r2SCAN+rVV10 run on AuIrF6 in P-1, #2 finished: net moment = 2.0 μB per formula unit
r²SCAN run on Ir2Si3 in Pbcn, #60 finished: magnetic moment = 0.00 μB per formula unit
r²SCAN run on Y3Co8Sn4 in P63mc, #186 finished: magnetic moment = 0.00 μB/formula unit
r2SCAN+rVV10 run on D022 HfAl3 in I4/mmm finished: total spin moment per formula unit = 0.00 μB
revTPSS run on Ni4GeSi3 in P21/m finished: net magnetic moment = 0.00 μB/formula unit
r2SCAN+rVV10 run on MnTa9Nb2S6 in Pma2, #28 finished: total magnetic moment per formula unit = 3.50 μB
r2SCAN+rVV10 run on Rb4(N3)3I in Im-3, #204 finished: total spin moment per formula unit = 0.00 μB
TASK run on AgMnBi in P4/nmm, #129 finished: magnetic moment = 0.00 μB/formula unit
r²SCAN run on YGaH in Cmcm finished: net moment per formula unit = 0.00 μB
r²SCAN run on Ca9Mn7Tc16O48 in R3, #146 finished: magnetic moment = 35.00 μB/formula unit
PBE+U run on KNiBO3 in P212121, #19 finished: net moment = 0.00 μB per formula unit
HSE06 run on PbRe2O6 in P-31m, #162 (remark: another spin order may be lower) finished: net moment = 4.00 μB per formula unit
r²SCAN run on thallium bismuth diselenide in Fd-3m, #227 finished: total spin moment = 0.00 μB per formula unit
RPBE run on Co10Pd5Ni in Pm, #6 (remark: another spin order may be lower) finished: total magnetic moment = 20.27 μB per formula unit
r2SCAN+SOC run on AgMnS2 in R3m, #160 (remark: another spin order may be lower) finished: total spin moment = 3.29 μB/formula unit
HSE06 run on RbBi2AuO4 in C2, #5 finished: net magnetic moment per formula unit = 0.00 μB
r²SCAN run on V2FeSi in Ama2 finished: magnetic moment = 0.00 μB/formula unit
HSE06 run on Ga2ZrSe4 in P3m1, #156 finished: net magnetic moment = 0.00 μB/formula unit
r2SCAN+rVV10 run on K2PtF4 in P4/mmm, #123 finished: net magnetic moment = 0.00 μB per formula unit
r²SCAN run on CaWN3 in C2/m, #12 finished: net magnetic moment = 0.00 μB/formula unit
r2SCAN+rVV10 run on MnIn14GeTe8Se16 in Cm (remark: the magnetic order is undecided) finished: magnetic moment per formula unit = 5.00 μB
r2SCAN+U run on Fe(SO4)2 in P1, #1 finished: total spin moment per formula unit = 0.67 μB
r2SCAN+U run on FrNiVF6 in Imma, #74 finished: magnetic moment per formula unit = 0.00 μB
r²SCAN run on K2TlBrF4 in P4/mmm, #123 finished: net moment per formula unit = 0.00 μB